formula & space group & theory & result \\
\hline
CdSb & Pbca, No. 61 & r2SCAN+D4 & unit cell volume (Z = 8) 464.5 Å³ \\
TaHfZr2Ge4 & Pmmm, No. 47 & PBE & unit cell volume (Z = 1) 148.9 Å³ \\